Computed values

Calculations on Cd2P2O7 (P-1) with r²SCAN yield a unit cell volume (Z = 2) of 268.4 Å³. With HSE06, we obtain for AgTlTe2 (#122) a unit cell volume of 562.7 Å³ and a number of formula units Z of 4. With r2SCAN+rVV10, we obtain for HgAl2GeAs4 (#121) a unit cell volume of 379.4 Å³ and a number of atoms in the cell of 16. With r²SCAN, we obtain for TiMnP (#62) a unit cell volume of 155.0 Å³ and a number of formula units Z of 4. With PBEsol, we obtain for Sb2O2Te (#139) a unit cell volume of 182.5 Å³, a number of atoms in the cell of 10 and a volume per atom of 18.25 Å³. With r²SCAN, we obtain for Ti3Bi2 (#166) a unit cell volume (hexagonal axes) of 647.1 Å³ and a number of atoms in the cell of 30. Calculations on Ga2Al4N3Sb3 (#156) with r2SCAN+rVV10 yield a unit cell volume (Z = 1) of 210.2 Å³. Calculations on Cs3Al2TaO7 (#194) with r²SCAN yield a unit cell volume of 413.1 Å³ and a number of atoms in the cell of 26. Calculations on B3 aluminum phosphide with PBEsol yield a unit cell volume (8 atoms) of 163.6 Å³ and a volume per atom of 20.45 Å³. Calculations on Ti5Al (#189) with PBEsol yield a unit cell volume (Z = 1) of 98.17 Å³ and a volume per atom of 16.36 Å³. Calculations on Al2PSb (#160) with PBEsol yield a unit cell volume (hexagonal axes) of 295.5 Å³ and a number of atoms in the cell of 12. With revTPSS, we obtain for Mg2SiTe4 (I-42m) a unit cell volume of 481.3 Å³ and a number of atoms in the cell of 14. With MACE-MPA-0 (machine-learned potential), we obtain for PtNiCu2 (#25) a unit cell volume of 50.92 Å³ and a number of atoms in the cell of 4. Calculations on MnSnN2 (#122) with PET-OMat-S (machine-learned potential) (remark: not the ground state) yield a unit cell volume (Z = 4) of 232.4 Å³. With r2SCAN+D3(BJ), we obtain for ZrPtSi (#62) a unit cell volume of 193.5 Å³, a number of formula units Z of 4 and a volume per atom of 16.12 Å³. With CHGNet 0.3.0 (machine-learned potential), we obtain for B2 MgLu (#221) a unit cell volume (2 atoms) of 51.93 Å³.